{"compound": "SnSi3O8", "space_group": "C2", "method": "PBEsol", "conventional cell volume [Å³]": 374.5, "number of formula units Z": 2}
{"compound": "1T-HfSe2", "space_group": "P-3m1", "method": "optB86b-vdW", "unit cell volume [Å³]": 74.56, "number of atoms in the cell": 3}
{"compound": "Nb8Ta3AlMo4 intermetallic", "space_group": "Pm-3m", "method": "PBEsol", "unit cell volume [Å³]": 269.0, "number of formula units Z": 1}
{"compound": "Ba2SeO5", "space_group": "Pnma", "method": "HSE06", "cell volume V [Å³]": 501.8, "number of formula units Z": 4}
{"compound": "Ir9HgSn8Te2 (iridium mercury tin telluride)", "space_group": "P-3m1", "method": "r2SCAN", "unit cell volume (20 atoms) [Å³]": 426.8, "volume per atom [Å³]": 21.34}
{"compound": "Na3CrO4 (sodium chromium oxide)", "space_group": "I-42m", "method": "SevenNet-0 (machine-learned potential)", "unit cell volume (Z = 2) [Å³]": 244.1}
{"compound": "La2Al2Ge3 (lanthanum aluminum germanide)", "space_group": "C2/m", "method": "r2SCAN+rVV10", "cell volume V (Z = 4) [Å³]": 661.6}
{"compound": "ScCuGa intermetallic", "space_group": "Pnma", "method": "PBEsol", "volume of the unit cell (12 atoms) [Å³]": 191.4}